* Sb2AsSe2 (C2/m): r2SCAN with spin–orbit coupling (remark: The undoped crystal's own electrons and holes change the coefficient by 10 μV/K or more up to 10¹⁹ per cm³ at 300 K, up to 10¹⁹ at 600 K and up to 10²⁰ at 900 K, and the second set's often at heavier doping and lower temperature too. Those values, of which some even have their sign reversed, hang on the gap, and on giving electrons and holes the same relaxation time. r2SCAN usually makes a gap too narrow. HSE06 gives these bands a gap of 0.29 eV) n_i at 300 K 8.5e+17 cm^-3, n_i at 600 K 7.1e+18 cm^-3, n_i at 900 K 2.1e+19 cm^-3
* LiIrSn4 (I4/mcm): r2SCAN with spin–orbit coupling (remark: The undoped crystal's own electrons and holes change the coefficient by 10 μV/K or more up to 10²¹ per cm³ at 300 K, up to 10²¹ at 600 K and up to 10²¹ at 900 K, and the second set's often at heavier doping and lower temperature too. Those values, of which some even have their sign reversed, hang on the overlap, and on giving electrons and holes the same relaxation time. HSE06 gives these bands no gap) n_i at 300 K 3.9e+20 cm^-3, n_i at 600 K 4.9e+20 cm^-3, n_i at 900 K 6.2e+20 cm^-3
* AgScTe2 (P-3m1): r2SCAN with spin–orbit coupling (remark: The undoped crystal's own electrons and holes change the coefficient by 10 μV/K or more up to 10¹⁸ per cm³ at 300 K, up to 10¹⁹ at 600 K and up to 10²⁰ at 900 K, and the second set's often at heavier doping and lower temperature too. Those values hang on the gap, and on giving electrons and holes the same relaxation time. r2SCAN usually makes a gap too narrow. HSE06 gives these bands a gap of 0.52 eV) n_i at 300 K 5.2e+17 cm^-3, n_i at 600 K 6.7e+18 cm^-3, n_i at 900 K 2.3e+19 cm^-3
* SrPdF4 (I4/mcm): r2SCAN with spin–orbit coupling (remark: The undoped crystal's own electrons and holes change the coefficient by 10 μV/K or more up to 10¹⁸ per cm³ at 900 K, and the second set's often at heavier doping and lower temperature too. Those values hang on the gap, and on giving electrons and holes the same relaxation time. r2SCAN usually makes a gap too narrow. HSE06 gives these bands a gap of 3.58 eV; The holes are so heavy that they may hop rather than move in bands, which the calculation assumes) n_i at 900 K 8.5e+16 cm^-3
* BiInWO6 (P-31c): r2SCAN with spin–orbit coupling n_i at 900 K 4.3e+15 cm^-3
* K2AuP (Cmcm): HSE06 with spin–orbit coupling n_i at 900 K 2.3e+16 cm^-3
* CdSe (P63mc): HSE06 with spin–orbit coupling n_i at 900 K 3.1e+15 cm^-3
* Cu2MgSiTe3S (Cm): r2SCAN with spin–orbit coupling (remark: The undoped crystal's own electrons and holes change the coefficient by 10 μV/K or more up to 10¹⁸ per cm³ at 900 K, and the second set's often at heavier doping and lower temperature too. Those values hang on the gap, and on giving electrons and holes the same relaxation time. r2SCAN usually makes a gap too narrow. HSE06 gives these bands a gap of 1.62 eV) n_i at 600 K 8.2e+14 cm^-3, n_i at 900 K 8.3e+16 cm^-3